DFT results

Formula; Space group; Case; Theory; Remark; Result
zinc-blende ZnS; #216; Al_Zn-H_i pair; r2SCAN meta-GGA; -; "association energy for (Al_Zn–H_i)^2+ formed from Al_Zn^1+ + H_i^1+ (positive = bound) -0.54 eV; association energy for (Al_Zn–H_i)^0 formed from Al_Zn^1+ + H_i^1- (positive = bound) 1.08 eV"
GaAl3PAs3; #8; -; DFT (PBEsol); doubtful; CBM effective mass 0.33 m₀
Zn5Ni2Y4; #10; -; r2SCAN meta-GGA; -; E_f -0.34 eV per atom
Zn2HgCl6; #15; -; r²SCAN+rVV10; -; "energy above hull (E_hull) 27 meV/atom; crystal binding energy relative to isolated atoms 2.53 eV per atom; mass density 4.03 g/cm3; heat of formation with spin-orbit effects included -1.201 eV per atom"
Ga2Rh2Ge; #164; -; r2SCAN meta-GGA; -; "reflectivity at 450 nm 45 %; reflectivity at 550 nm 50 %; reflectivity at 633 nm 50 %; reflectivity at 650 nm 49 %"
LiAg2PSe4; I-4; -; r2SCAN meta-GGA; -; "first-neighbor distance r(P–Se) 2.23 Å; first-neighbor distance r(Li–Se) 2.52 Å; first-neighbor distance r(Ag–Se) 2.62 Å"
SnRh2MgO6; #146; -; r²SCAN shifted to the HSE06 gap; -; "static refractive index n(0) 2.49; electronic part of the relative permittivity (εel) 6.22; real part of the complex refractive index at 589 nm 2.67; long-wavelength Δn 0.051; Δn at 589 nm 0.074; Abbe no. 9.7"
Y(HSeO3)(SeO3)·2H2O; #19; -; r²SCAN+rVV10 shifted to the HSE06 gap; -; "index of refraction along a at a wavelength of 589 nm 1.78; refractive index along the b axis at 589 nm 1.76; refractive index for 589 nm light polarised parallel to the c-axis 1.74"
PtCa8Ge15O40; #3; gap: own, wavelength: 589, thickness: 500; r²SCAN with independent particles and r²SCANh's gap, where absorption reaches 1 per μm; by direct transitions alone, 0.38 eV above the indirect gap; optical absorption edge taken at α = 1 μm⁻¹ 4.38 eV
SnScMg2; #123; under biaxial strain of +2.4% in the (001) plane, other dimensions fixed; r2SCAN meta-GGA; -; calculated VBM–CBM gap 0.00 eV
HfFr2Se3; #63; -; r²SCAN+rVV10; -; "mean net atomic charge of Fr from Bader analysis 0.80 e; mean net atomic charge of Hf from Bader analysis 2.02 e; mean net atomic charge of Se from Bader analysis -1.21 e"
NbCsOBrCl3; #1; keeping the CsVOBrCl3 lattice; r2SCAN meta-GGA; -; minimum optical phonon frequency ω_min at the Γ point (imaginary modes negative) 48.64 1/cm